Computed values

In7PbO12 (P-1) (far pair) was studied in MACE-MPA-0+D3(BJ) (machine-learned potential), where its energy change ΔE on forming the pair from isolated defects equals 0.139 eV.